We ran r2SCAN meta-GGA on La2TiNbN5 in No. 36 and found that its hydrostatic bulk modulus is 98.5 GPa.

We ran r2SCAN+rVV10 on Bi(NO3)(SeO3) in No. 15 and found that its hydrostatic bulk modulus is 34.2 GPa.

When antiperovskite Fe3PtN is calculated with r2SCAN meta-GGA, the hydrostatic bulk modulus is 219 GPa.

We ran r2SCAN meta-GGA on La4PtSi3 in No. 25 and found that its hydrostatic bulk modulus is 68.3 GPa.

We ran r2SCAN meta-GGA on YVSi in P4/nmm and found that its hydrostatic bulk modulus is 101 GPa.

When Sr11Bi10 in No. 139 is calculated with r2SCAN+rVV10, the hydrostatic bulk modulus is 35.0 GPa.

When Sr10Mg5W2Mo3O30 in No. 12 is calculated with r2SCAN meta-GGA, the hydrostatic bulk modulus is 143 GPa.

We ran r2SCAN meta-GGA on YZrGe in No. 139 and found that its hydrostatic bulk modulus is 81.6 GPa.